Ga₃InTe₃Se (space group P3m1) | PET-OMat-S+D3(BJ) (machine-learned potential) | lowest Γ-point phonon frequency excluding acoustic modes (imaginary reported as negative) 19.46 cm^-1
wurtzite CdS (space group P63mc), -2% uniaxial strain along [11-20] | r²SCAN | lowest Γ-point phonon frequency excluding acoustic modes (imaginary reported as negative) 40.40 cm^-1 | average lattice thermal conductivity at room temperature 13.66 W/m·K | κ_lat ⊥ c at room temperature 13.44 W/m·K | lattice contribution to the c-axis thermal conductivity at room temperature 14.10 W/m·K | mean phonon thermal conductivity κph at room temperature, excluding phonon-isotope scattering 14.36 W/m·K [experiment: unstrained CdS (P63mc): thermal conductivity 0.2 W/(cm K) (300 K); unstrained CdS (greenockite, P63mc): thermal conductivity 14 W/(m K) (in the basal plane), thermal conductivity 16 W/(m K) (along c)]
InAgIrMg (space group F-43m) | MACE-MPA-0 (machine-learned potential) | lowest Γ-point phonon frequency excluding acoustic modes (imaginary reported as negative) 88.53 cm^-1
TaNiCu4 (space group F-43m) | GGA-PBEsol | lowest Γ-point phonon frequency excluding acoustic modes (imaginary reported as negative) 86.04 cm^-1
Zn₂Li₂AsP (space group Cm), uniaxial [100] strain of -1.2% | r²SCAN | lowest Γ-point phonon frequency excluding acoustic modes (imaginary reported as negative) 89.58 cm^-1 | average high-frequency dielectric constant 10.66 | directionally averaged long-wavelength refractive index 3.265
SiBiTe₃ (space group P-31m) | r2SCAN+D3(BJ) | lowest Γ-point phonon frequency excluding acoustic modes (imaginary reported as negative) 26.58 cm^-1
Ta₂BiInO₈ (space group P-1), -0.8% (001) biaxial strain | MACE-MPA-0 (machine-learned potential) | lowest Γ-point phonon frequency excluding acoustic modes (imaginary reported as negative) 50.93 cm^-1
IrCdNaH₆ (space group F-43m), P = 7.5 GPa | GGA-PBEsol | lowest Γ-point phonon frequency excluding acoustic modes (imaginary reported as negative) 99.75 cm^-1
Al₃PSb₂ (space group Imm2), +1.5% (001) biaxial strain | r²SCAN | lowest Γ-point phonon frequency excluding acoustic modes (imaginary reported as negative) 74.10 cm^-1 | average lattice thermal conductivity at room temperature 36.17 W/m·K | mean phonon thermal conductivity κph at room temperature, excluding phonon-isotope scattering 37.11 W/m·K
barium zincate (BaZnO₂) (space group Cmcm), -1% (010) biaxial strain | r²SCAN | lowest Γ-point phonon frequency excluding acoustic modes (imaginary reported as negative) 84.38 cm^-1 | average high-frequency dielectric constant 4.132 | directionally averaged long-wavelength refractive index 2.033
Hg8SeTe7 (space group P-42m) | GGA-PBEsol | lowest Γ-point phonon frequency excluding acoustic modes (imaginary reported as negative) 16.41 cm^-1 | average lattice thermal conductivity at room temperature 1.218 W/m·K | κ_lat ⊥ c at room temperature 1.228 W/m·K | lattice contribution to the c-axis thermal conductivity at room temperature 1.198 W/m·K | mean phonon thermal conductivity κph at room temperature, excluding phonon-isotope scattering 1.220 W/m·K
Cd₄SSeTe₂ (space group Cm) | SevenNet-0 (machine-learned potential) | lowest Γ-point phonon frequency excluding acoustic modes (imaginary reported as negative) 29.23 cm^-1
VW₃CN (space group Imm2), -3% (010) biaxial strain | PET-MAD-S 1.6 (machine-learned potential) | lowest Γ-point phonon frequency excluding acoustic modes (imaginary reported as negative) 111.3 cm^-1
Sn₂AgCuSc₂S₆ (space group Cm), uniaxial [100] strain of +1% | r²SCAN | lowest Γ-point phonon frequency excluding acoustic modes (imaginary reported as negative) 26.13 cm^-1 | average high-frequency dielectric constant 9.550 | directionally averaged long-wavelength refractive index 3.090
Al₂LuSi₂ (space group P-3m1), -1.6% (0001) biaxial strain | HSE | lowest Γ-point phonon frequency excluding acoustic modes (imaginary reported as negative) 158.2 cm^-1
CsAlC2O6 (space group R-3) | r²SCAN | lowest Γ-point phonon frequency excluding acoustic modes (imaginary reported as negative) 72.82 cm^-1 | average lattice thermal conductivity at room temperature 3.714 W/m·K | κ_lat ⊥ c at room temperature 4.754 W/m·K | lattice contribution to the c-axis thermal conductivity at room temperature 1.633 W/m·K | mean phonon thermal conductivity κph at room temperature, excluding phonon-isotope scattering 3.727 W/m·K
HgCdBe₆Se₈ (space group F-43m) | MACE-MPA-0 (machine-learned potential) | lowest Γ-point phonon frequency excluding acoustic modes (imaginary reported as negative) 50.66 cm^-1
ordered Ba₀.₂₅Sr₀.₇₅S (space group P4/mmm) | GGA-PBEsol | lowest Γ-point phonon frequency excluding acoustic modes (imaginary reported as negative) 52.89 cm^-1 | average high-frequency dielectric constant 4.891 | average lattice thermal conductivity at room temperature 5.772 W/m·K | κ_lat ⊥ c at room temperature 6.441 W/m·K | lattice contribution to the c-axis thermal conductivity at room temperature 4.433 W/m·K | mean phonon thermal conductivity κph at room temperature, excluding phonon-isotope scattering 5.801 W/m·K
Pd2S3 (space group R-3m) | optB88-vdW | lowest Γ-point phonon frequency excluding acoustic modes (imaginary reported as negative) 80.27 cm^-1
AlScCu₂Se₄ (space group I-42m), +1.5% equibiaxial strain in (001), other strain components zero | r²SCAN | lowest Γ-point phonon frequency excluding acoustic modes (imaginary reported as negative) 58.62 cm^-1 | average high-frequency dielectric constant 7.486 | directionally averaged long-wavelength refractive index 2.736
K₂FrF₃ (space group P-3m1), uniaxial [0001] strain of -1.2% | HSE | lowest Γ-point phonon frequency excluding acoustic modes (imaginary reported as negative) 49.65 cm^-1
TiGaB (space group P-6m2), -0.5% biaxial strain in the (0001) plane | DFT-LDA | lowest Γ-point phonon frequency excluding acoustic modes (imaginary reported as negative) 93.54 cm^-1
Ga₂Rb₂SiGe (space group P-6m2), +1% (0001) biaxial strain | MACE-MPA-0 (machine-learned potential) | lowest Γ-point phonon frequency excluding acoustic modes (imaginary reported as negative) 44.92 cm^-1
Ga₄YN₅ (space group I4/m) | GGA-PBEsol | lowest Γ-point phonon frequency excluding acoustic modes (imaginary reported as negative) -248.7 cm^-1 | average high-frequency dielectric constant 9.208 | directionally averaged long-wavelength refractive index 3.034 | optical birefringence (extraordinary minus ordinary) -0.038
Fe₃Se (space group Cmcm) | GGA-PBEsol | lowest Γ-point phonon frequency excluding acoustic modes (imaginary reported as negative) 81.28 cm^-1
KMg4Sb3 (space group P4/mmm) | DFT-LDA | lowest Γ-point phonon frequency excluding acoustic modes (imaginary reported as negative) 53.85 cm^-1
Zn₅Hg₃S₇Se (space group P3m1) | Stillinger-Weber (force field) | lowest Γ-point phonon frequency excluding acoustic modes (imaginary reported as negative) 25.02 cm^-1
Al6As5Sb (space group P3m1), -3% biaxial strain in the (0001) plane | GGA-PBEsol | lowest Γ-point phonon frequency excluding acoustic modes (imaginary reported as negative) 36.59 cm^-1 | average lattice thermal conductivity at room temperature 23.82 W/m·K | κ_lat ⊥ c at room temperature 26.89 W/m·K | mean phonon thermal conductivity κph at room temperature, excluding phonon-isotope scattering 23.93 W/m·K
Pt2SnBi (space group P-6m2) | SevenNet-l3i5 (machine-learned potential) | lowest Γ-point phonon frequency excluding acoustic modes (imaginary reported as negative) 42.06 cm^-1
TaTiMo2Si4 (space group Pm) | GGA-PBEsol | lowest Γ-point phonon frequency excluding acoustic modes (imaginary reported as negative) 114.3 cm^-1 | λ 0.453 | electron mean free path (EMFP) at room temperature 3.397 nm
Cu₈Cr (space group I4/mmm) | GGA-PBEsol | lowest Γ-point phonon frequency excluding acoustic modes (imaginary reported as negative) 138.2 cm^-1
RbPCl₃F (space group P1), in the unit cell of RbAsCl₃F | r²SCAN | lowest Γ-point phonon frequency excluding acoustic modes (imaginary reported as negative) 28.97 cm^-1